DFT results

* tetragonal MgNi4As2 [P42/mnm]: DFT (r2SCAN) total spin moment 0.00 μB/formula unit
* MgAu2 [Cmmm]: DFT (r2SCAN) magnetic moment 0.00 μB/formula unit
* Tl3PbNi2F9 [P-3m1]: r2SCAN+U M_tot 0.00 μB per formula unit
* monoclinic Ag3Cu4F12 [C2/m]: r2SCAN+U total magnetic moment per formula unit 0.00 μB
* YNi5 [P6/mmm]: DFT (PBEsol) magnetic moment per formula unit 1.34 μB
* In2V2O7 [Cm]: hybrid DFT (HSE06) M_tot 2.00 μB per formula unit
* orthorhombic CuMgVO4 [Cmcm]: r2SCAN+U magnetic moment 0.00 μB/formula unit
* manganese aluminum boride MAB phase: DFT (LDA) (remark: other calculations of this phase find no net moment) total magnetic moment 0.65 μB/formula unit
* monoclinic Sn5Te7 [C2/m]: DFT (PBEsol) net magnetic moment 0.00 μB per formula unit
* orthorhombic TlPbBr3 [Cmcm]: r2SCAN+rVV10 magnetic moment per formula unit 0.00 μB
* monoclinic TiSn5O12 [P2/c]: r2SCAN+rVV10 total magnetic moment per formula unit 0.00 μB
* cubic ScMnPt4 [F-43m]: DFT (r2SCAN) (remark: another spin order may be lower) total spin moment per formula unit 4.66 μB
* monoclinic strontium aluminate [P21/m]: DFT (r2SCAN) net magnetisation per formula unit 0.00 Bohr magnetons
* Fe2AlB2 [Cmmm]: TM magnetic moment 2.64 μB per formula unit
* pyrochlore lanthanum dititanate [Fd-3m]: r2SCAN+U magnetic moment 0.00 μB/formula unit
* stannite Ag2ZnSiSe4 [I-42m]: HSEsol net magnetisation per formula unit 0.00 Bohr magnetons